Computed values

r²SCAN run on potassium dititanate (K2Ti2O5) [C2/m] finished: conventional cell volume = 281.4 Å³, number of formula units Z = 2
r²SCAN run on Cu2FeSiS4 [I-42m] (remark: not the ground state) finished: conventional cell volume (Z = 2) = 285.4 Å³
PBEsol run on rock-salt indium mononitride [Fm-3m] finished: conventional cell volume (Z = 4) = 100.7 Å³
PBE run on InAl2F9 [P4/mmm] finished: conventional cell volume (12 atoms) = 173.2 Å³
PBE+U run on LiNi5F12 [Cmmm] finished: conventional cell volume (36 atoms) = 401.0 Å³
r²SCAN run on ordered Ba0.75Sr0.25O [I4/mmm] finished: conventional cell volume (16 atoms) = 324.6 Å³
r²SCAN run on CoNi2H2 [Immm] finished: conventional cell volume = 73.40 Å³, number of formula units Z = 2
r²SCAN run on aluminum orthophosphate (AlPO4) [I-42m] finished: conventional cell volume = 148.1 Å³, number of formula units Z = 2, volume per atom = 12.34 Å³